{"formula": "LaLuNi2Si4", "sg": "Amm2", "xc": "r²SCAN", "ρ × λ (worst axis) [×10⁻¹⁶ Ω m²]": 23.8}
{"formula": "La2CoAu", "sg": "Amm2", "xc": "r²SCAN", "ρ × λ (worst axis) [×10⁻¹⁶ Ω m²]": 18.6}
{"formula": "orthorhombic Al1 Ga1 Ni1 Ru1", "sg": "No. 47", "xc": "r²SCAN", "ρ × λ (worst axis) [×10⁻¹⁶ Ω m²]": 17.7}
{"formula": "SmPtSn", "sg": "Pnma", "xc": "r²SCAN", "ρ × λ (worst axis) [×10⁻¹⁶ Ω m²]": 30.0}
{"formula": "Zr3Cu2Zn", "sg": "P4/mmm", "xc": "r²SCAN", "ρ × λ (worst axis) [×10⁻¹⁶ Ω m²]": 22.2, "transport spin polarization [%]": -6}
{"formula": "orthorhombic Ge1 Mg1 Ru2", "sg": "No. 63", "xc": "r²SCAN", "ρ × λ (worst axis) [×10⁻¹⁶ Ω m²]": 29.4}
{"formula": "tetragonal Ag2 La3 Zn1", "sg": "No. 123", "xc": "r²SCAN", "ρ × λ (worst axis) [×10⁻¹⁶ Ω m²]": 23.0}
{"formula": "trigonal La1 Pd2 Sc1 Zn2", "sg": "No. 164", "xc": "r²SCAN", "ρ × λ (worst axis) [×10⁻¹⁶ Ω m²]": 18.8}
{"formula": "tetragonal Cu4 Mn1 Sc5", "sg": "No. 123", "xc": "r²SCAN", "ρ × λ (worst axis) [×10⁻¹⁶ Ω m²]": 45.3}
{"formula": "orthorhombic Fe1 Ir1 Zn1", "sg": "No. 63", "xc": "r²SCAN", "ρ × λ (worst axis) [×10⁻¹⁶ Ω m²]": 28.8}
{"formula": "tetragonal Au2 Ca1 Zn9", "sg": "No. 141", "xc": "r²SCAN", "ρ × λ (worst axis) [×10⁻¹⁶ Ω m²]": 24.9}
{"formula": "YScCTe", "sg": "P-6m2", "xc": "r²SCAN", "ρ × λ (worst axis) [×10⁻¹⁶ Ω m²]": 208}
{"formula": "orthorhombic Al10 Cr2 Mg1", "sg": "No. 63", "xc": "r²SCAN", "ρ × λ (worst axis) [×10⁻¹⁶ Ω m²]": 28.3, "transport spin polarization [%]": -30}
{"formula": "monoclinic As4 Hf1 Ni2 Pd2 Ti1 Zr1", "sg": "No. 6", "xc": "r²SCAN", "ρ × λ (worst axis) [×10⁻¹⁶ Ω m²]": 263}
{"formula": "tetragonal Cu1 Ge2 Ti1", "sg": "No. 129", "xc": "r²SCAN", "ρ × λ (worst axis) [×10⁻¹⁶ Ω m²]": 17.6}
{"formula": "orthorhombic Hf1 Nb1 V1", "sg": "No. 74", "xc": "r²SCAN", "ρ × λ (worst axis) [×10⁻¹⁶ Ω m²]": 23.0}
{"formula": "orthorhombic Ge1 Ru2 Sb1", "sg": "No. 26", "xc": "r²SCAN", "ρ × λ (worst axis) [×10⁻¹⁶ Ω m²]": 86.6}
{"formula": "hexagonal Al3 Mn1 Pd2 Ti3", "sg": "No. 189", "xc": "r²SCAN", "ρ × λ (worst axis) [×10⁻¹⁶ Ω m²]": 24.3, "transport spin polarization [%]": 11}
{"formula": "orthorhombic Mn2 Pd5 V1", "sg": "No. 55", "xc": "r²SCAN", "ρ × λ (worst axis) [×10⁻¹⁶ Ω m²]": 19.4, "transport spin polarization [%]": 43}
{"formula": "hexagonal Ca3 Ga3 Pt1 Sn2", "sg": "No. 189", "xc": "r²SCAN", "ρ × λ (worst axis) [×10⁻¹⁶ Ω m²]": 32.4}
{"formula": "tetragonal Ca1 Ga1 Sr2", "sg": "No. 82", "xc": "r²SCAN", "ρ × λ (worst axis) [×10⁻¹⁶ Ω m²]": 89.4, "transport spin polarization [%]": 99}
{"formula": "orthorhombic Cr1 Rh5 Sc6", "sg": "No. 71", "xc": "r²SCAN", "ρ × λ (worst axis) [×10⁻¹⁶ Ω m²]": 32.5}
{"formula": "tetragonal Ga2 Pd9 Sb1", "sg": "No. 123", "xc": "r²SCAN", "ρ × λ (worst axis) [×10⁻¹⁶ Ω m²]": 15.8}
{"formula": "orthorhombic Ir5 Ta1 Zr6", "sg": "No. 65", "xc": "r²SCAN", "ρ × λ (worst axis) [×10⁻¹⁶ Ω m²]": 16.2}
{"formula": "orthorhombic Ag3 In8 La3", "sg": "No. 71", "xc": "r²SCAN", "ρ × λ (worst axis) [×10⁻¹⁶ Ω m²]": 65.9}
{"formula": "monoclinic Pd6 Pt2 Sn1", "sg": "No. 12", "xc": "r²SCAN", "ρ × λ (worst axis) [×10⁻¹⁶ Ω m²]": 11.7}
{"formula": "monoclinic As1 Cu2 Hf4 P1", "sg": "No. 6", "xc": "r²SCAN", "ρ × λ (worst axis) [×10⁻¹⁶ Ω m²]": 37.5}
{"formula": "Sc3Ag8", "sg": "C2/m", "xc": "r²SCAN", "ρ × λ (worst axis) [×10⁻¹⁶ Ω m²]": 37.0}
{"formula": "rhombohedral Fe8 Sc3 Ti1", "sg": "No. 160", "xc": "r²SCAN", "ρ × λ (worst axis) [×10⁻¹⁶ Ω m²]": 25.8, "transport spin polarization [%]": 65}
{"formula": "Li2Pd3Ge", "sg": "P-3m1", "xc": "r²SCAN", "ρ × λ (worst axis) [×10⁻¹⁶ Ω m²]": 12.7}
{"formula": "monoclinic Al3 Dy2 Si2", "sg": "No. 12", "xc": "r²SCAN", "ρ × λ (worst axis) [×10⁻¹⁶ Ω m²]": 22.6}
{"formula": "monoclinic Fe1 Pt6 Ta2", "sg": "No. 12", "xc": "r²SCAN", "ρ × λ (worst axis) [×10⁻¹⁶ Ω m²]": 35.8}